Computed values

At the r²SCAN level, Y$_8$PtP$_3$Se$_4$ [R$\bar{3}$m] shows an average partial charge on yttrium by Bader partitioning of 1.79 e, an average partial charge on platinum by Bader partitioning of -2.21 e, an average partial charge on phosphorus by Bader partitioning of -2.03 e and an average partial charge on selenium by Bader partitioning of -1.51 e.
At the r²SCAN level, La$_3$PO$_3$ [C2/m] shows a n(La 5d) per atom summed over filled states of 1.3, a La 5d-band center vs. VBM (occupied states) of -3.65 eV, a n(La 4f) per atom summed over filled states of 0.2, a La 4f-band center vs. VBM (occupied states) of -2.94 eV, a n(P 3p) per atom summed over filled states of 4.0 and a P 3p-band center vs. VBM (occupied states) of -1.23 eV.
According to r2SCAN+rVV10 shifted to the HSE06 gap, C$_{12}$H$_{30}$Cl$_3$CoN$_6$ [R$\bar{3}$] has an ordinary refractive index at 589 nm of 1.73 and a n (E ∥ c, λ = 589 nm) of 1.69.
At the HSE level, Li$_2$TiTeO$_6$ [Pnn2] shows a ΔH$_f$ of -2.06 eV/atom.
According to r²SCAN, Ti$_2$IrN [R$\bar{3}$m] has a lightness (L*) of 81, a CIELAB red-green coordinate a* of 3, a b* of 2 and a metric chroma C*$_{ab}$ of 3.
At the r2SCAN shifted to the HSE06 gap level, Na$_2$SiN$_2$ [Ibam] shows a refractive index n$_a$ at 589 nm of 1.88, a refractive index at 589 nm for light polarized along b of 1.82 and a n (E ∥ c, λ = 589 nm) of 1.95.
At the r²SCAN level, SrLa$_2$In$_3$ [P4/mmm] (remark: metallic, and in good metals electrons carry most of the heat) shows a K/G of 2.08, a speed of longitudinal sound waves of 3.35 km s⁻¹, a transverse sound velocity of 1.82 km s⁻¹, a Debye-averaged speed of sound of 2.03 km s⁻¹, a Debye characteristic temperature of 190 K and a κ$_{min}$ of 0.39 W m-1 K-1.
At the r²SCAN level, a random alloy of Lu1.25Gd0.75O3 [Ia-3] shows an average Lu–O bond length of 2.24 Å and an average Gd–O bond length of 2.31 Å.